Calculations on Mg₃ZnN (Pm-3m, cubic) with r²SCAN yield a conventional cell volume (5 atoms) of 76.65 Å³. Calculations on BaBe₂MnF₈ (C2/m, monoclinic) with r²SCAN+U yield a volume of the unit cell of 337.7 Å³ and a number of atoms in the cell of 24. Calculations on La2Lu2Co2Sn5 (Cm) with PET-OMat-S (machine-learned potential) yield a unit cell volume (22 atoms) of 539.9 Å³. With GGA-PBEsol, we obtain for SrTaIr₂Al (I-4m2, tetragonal) a cell volume V (Z = 2) of 197.0 Å³. Calculations on rhombohedral perovskite rubidium germanium triiodide with r²SCAN+rVV10 yield a unit cell volume (hexagonal axes, Z = 3) of 618.6 Å³. With r²SCAN+rVV10, we obtain for Lu₄C₃ (I-43d, cubic) a unit cell volume of 435.7 Å³ and a number of formula units Z of 4. With PET-OMat-S (machine-learned potential), we obtain for NbO (niobium(II) oxide) (P4/nmm, tetragonal) a cell volume V (4 atoms) of 47.14 Å³ and a volume per atom of 11.79 Å³. Calculations on HgAsS₂Br (P2₁/m, monoclinic) with r²SCAN+rVV10 yield a volume of the unit cell of 262.1 Å³, a number of formula units Z of 2 and a volume per atom of 26.21 Å³. Calculations on In₂Ga₅Sb₄As₃ (Cm, monoclinic) with HSE yield a cell volume of 779.8 Å³ and a number of atoms in the cell of 28. With GGA-PBEsol, we obtain for WPt₃ (P6₃/mmc, hexagonal) a volume of the unit cell (Z = 2) of 120.6 Å³ and a volume per atom of 15.07 Å³. Calculations on LaLuS₃ (Pnma, orthorhombic) with r²SCAN+D3(BJ)-ATM yield a cell volume V of 481.3 Å³ and a number of formula units Z of 4. With r²SCAN, we obtain for Ta₃WMo₂ (P4/mmm, tetragonal) a unit-cell volume (Z = 1) of 100.1 Å³. Calculations on layered perovskite lanthanum dititanate (P2₁, monoclinic) with r²SCAN yield a volume of the conventional unit cell (Z = 4) of 560.1 Å³ and a volume per atom of 12.73 Å³. Calculations on BiPd₃O₆ (Cmmm, orthorhombic) with r²SCAN+rVV10 yield a cell volume V (Z = 2) of 245.4 Å³. Calculations on La₃Ni₂In₇ (Cmmm, orthorhombic) with r²SCAN yield a unit cell volume (24 atoms) of 598.3 Å³ and a volume per atom of 24.93 Å³. Calculations on AgInTe2 (P-4m2) with GGA-PBEsol yield a cell volume V (Z = 1) of 132.0 Å³ and a volume per atom of 32.99 Å³. Calculations on Ba3Mo2O9 (P63/mmc) with r²SCAN yield a conventional cell volume of 410.5 Å³ and a number of atoms in the cell of 28. Calculations on Tl₂SnSb₂Se₆ (P-31m, trigonal) with GGA-PBEsol yield a unit cell volume (11 atoms) of 316.7 Å³. With r²SCAN, we obtain for Mg₂Ni₃Sb (R-3m, rhombohedral) a conventional cell volume (hexagonal axes, 18 atoms) of 268.7 Å³. With r²SCAN, we obtain for BaMg₂N₂ (P-3m1, trigonal) a cell volume (Z = 1) of 78.29 Å³. With HISS, we obtain for Hg₆S₂Te₃Se (P1, triclinic) a cell volume (12 atoms) of 362.5 Å³. With r²SCAN+rVV10, we obtain for CuCr2O4 (I41/amd) a unit cell volume of 278.0 Å³ and a number of atoms in the cell of 28. With GGA-PBEsol, we obtain for InGa₃N₃As (P3m1, trigonal) a cell volume V of 119.2 Å³ and a number of atoms in the cell of 8. Calculations on CdZnSeTe (R3m, rhombohedral) with PBE0 yield a unit cell volume (hexagonal axes) of 346.3 Å³ and a number of atoms in the cell of 12. With r²SCAN, we obtain for La₂RhGe₃ (P6/mmm, hexagonal) a volume of the unit cell (Z = 2) of 274.6 Å³ and a volume per atom of 22.88 Å³. With HSE, we obtain for BaAu₅ (P6/mmm, hexagonal) a volume of the unit cell (Z = 1) of 140.8 Å³. Calculations on Ba₂PtF₆ (Cmce, orthorhombic) with r²SCAN yield a cell volume (Z = 4) of 662.4 Å³ and a volume per atom of 18.40 Å³. Calculations on Hf6Zn6N (Fd-3m) with r²SCAN yield a cell volume V (Z = 8) of 1686 Å³. With DFT-LDA, we obtain for CaHF (calcium fluoride hydride) (F-43m, cubic) a volume of the conventional unit cell (Z = 4) of 150.3 Å³. With r²SCAN+rVV10, we obtain for Li₂Ga₇ (C2/m, monoclinic) a volume of the unit cell (Z = 4) of 670.3 Å³. Calculations on ZrTi₄Mn (P-1, triclinic) with r²SCAN+rVV10 yield a volume of the unit cell (6 atoms) of 100.0 Å³ and a volume per atom of 16.67 Å³. With r²SCAN, we obtain for Tc₂OsC (P-6m2, hexagonal) a volume of the conventional unit cell (Z = 1) of 47.84 Å³.